[r2SCAN with HSE06 band edges] baddeleyite (zirconia), molybdenum interstitial defect, defect formation energy minimized over growth conditions (remark: further charges may be stable): midgap formation energy = 3.06 eV
[r2SCAN with HSE06 band edges] orthorhombic MgSn₂O₅ (Cmcm), magnesium-site vacancy, defect formation energy minimized over growth conditions: midgap formation energy = 3.88 eV
[r2SCAN+rVV10 with HSE06 band edges] orthorhombic Te₂SO₇ (Pmn2₁), antimony-on-tellurium substitution, defect formation energy minimized over growth conditions: midgap formation energy = -0.04 eV
[r2SCAN+rVV10 with HSE06 band edges] orthorhombic Ba₂In₅P₅ (Pnma), oxygen-on-phosphorus substitution, Wyckoff 4c, x = 0.38, y = 0.25, z = 0.51, in the chemical potential limit that most favors the defect: midgap formation energy = 2.38 eV
[r2SCAN with HSE06 band edges] monoclinic Be₂Ge₂AsP₃ (C2), ytterbium-on-germanium substitution, defect formation energy minimized over growth conditions (remark: further charges may be stable): midgap formation energy = 2.39 eV
[r2SCAN+rVV10 with HSE06 band edges] MgZnTe2 (P-4m2), Tb on Zn's site, in the growth that favours it most (remark: further charges may be stable): midgap formation energy = 1.16 eV
[r2SCAN with HSE06 band edges] monoclinic Cu₂ZnSiSe₂S₂ (C2), selenium-site vacancy, defect formation energy minimized over growth conditions: midgap formation energy = 2.26 eV
[r2SCAN with HSE06 band edges] CaBi2Ta2O9 (Cmc21), Bi vacancy, in the growth that favours it most (remark: further charges may be stable): midgap formation energy = 2.31 eV
[r2SCAN+rVV10 with HSE06 band edges] monoclinic CaAcAgTe₃ (P2₁/m), antisite calcium on the silver sublattice, defect formation energy minimized over growth conditions: midgap formation energy = 1.64 eV
[r2SCAN+rVV10 with HSE06 band edges] cubic SiAs₄Se₈ (F-43m), antisite arsenic on the silicon sublattice, defect formation energy minimized over growth conditions: midgap formation energy = 0.03 eV
[r2SCAN with HSE06 band edges] gamma-silicon nitride (Fd-3m), aluminum-on-silicon substitution, 8a site (0.12, 0.12, 0.12), most favorable growth conditions for the defect: midgap formation energy = 0.98 eV
[r2SCAN+rVV10 with HSE06 band edges] tetragonal Cu₂InAlTe₄ (I-4), indium-site vacancy, defect formation energy minimized over growth conditions (remark: further charges may be stable): midgap formation energy = 1.12 eV